Computed values

CuYPbO3 (Cmcm, No. 63) / r2SCAN shifted to the HSE06 gap / static refractive index n(0) 2.33 / electronic contribution to the dielectric constant 5.41 / optical constant n at 589 nm 2.47 / Δn(λ → ∞) 0.214 / birefringence value (Δn) at λ = 589 nm 0.294 / Abbe no. 11
P2TeS6 (R3, No. 146), missing sulfur atom, Wyckoff position 9b at (0, 0.68, 0.14), most favourable chemical potential limit for the defect / r2SCAN+rVV10 with HSE06 band edges (remark: From another starting structure this defect rearranged the whole cell, so a lower form exists, its energies are upper limits, and its levels may be wrong) / defect formation energy at mid-gap 0.79 eV
Cu3PdNi2 (R-3m, No. 166) / r2SCAN / worst-axis resistivity scaling figure of merit ρ_0 × λ 10.5 ×10⁻¹⁶ Ω m² / current spin polarization 42 %
LaCH (C2/m, No. 12) / r2SCAN / lightness in the CIE L*a*b* color space 72 / CIELAB red-green coordinate a* -8 / CIELAB b* 45 / metric chroma C*_ab 46
Zn5Cu5Mg2 (Pmmm, No. 47) / r2SCAN / Bader partial charge averaged over Mg sites 1.58 e / Bader partial charge averaged over Cu sites -0.51 e / Bader partial charge averaged over Zn sites -0.13 e
β-In0.25Ga1.75O3/β-Al1.25In0.25Ga0.5O3 on β-Ga2O3(−201) / a dielectric-dependent hybrid with spin–orbit coupling / conduction band lineup (β-Al1.25In0.25Ga0.5O3 measured from β-In0.25Ga1.75O3) 0.794 eV / computed band gap E_g of β-In0.25Ga1.75O3 4.871 eV / computed band gap E_g of β-Al1.25In0.25Ga0.5O3 5.958 eV
Ti3Pt5Ag4 (Cm) / PET-OMat-S (machine-learned potential) / v_t (polycrystal) 1.540 km/s / θ_D^el 203.0 K
HgRb6Se4 (P63mc, No. 186) / r2SCAN / powder d_eff 2.16 pm/V / d_max for E(2ω) ∥ E(ω) 5.30 pm/V / Miller's delta 0.090 pm/V